Computed values

Y2Se3 (P-3m1) by DFT (LDA) => cell volume V 125.2 Å³, number of formula units Z 1, volume per atom 25.03 Å³
W2SO9 (Cmmm) by PET-OMAD-S (machine-learned potential) => cell volume V 314.5 Å³, number of atoms in the cell 24
Zr6CN5 (C2/m, monoclinic) by DFT (LDA) => cell volume V 282.9 Å³, number of atoms in the cell 24
ordered Sr2Zn0.5Mg0.5 (P4/mmm, tetragonal) by SG4 => cell volume V 231.4 Å³, number of atoms in the cell 6, volume per atom 38.57 Å³
Co2WVGe2 (Pmn21, orthorhombic) by r²SCAN+rVV10 => cell volume V 153.1 Å³, number of atoms in the cell 12
CrMo3 (P4/mmm, tetragonal) by DFT (r2SCAN) => cell volume V 58.53 Å³, number of atoms in the cell 4
ordered Cd0.75Hg0.25S (Amm2, orthorhombic) by PET-OMAD-S (machine-learned potential) => cell volume V 418.6 Å³, number of atoms in the cell 16, volume per atom 26.16 Å³
Au3AgPb4 (R3m) by DFT (PBEsol) => cell volume V (hexagonal axes) 562.8 Å³, number of atoms in the cell 24, volume per atom 23.45 Å³